First-principles data

[PBEsol] SrIrGe3 (No. 107): cell volume = 199.5 Å³, number of formula units Z = 2
[r2SCAN] La2Cu4Zn2GaSn (No. 21): unit cell volume = 380.2 Å³, number of atoms in the cell = 20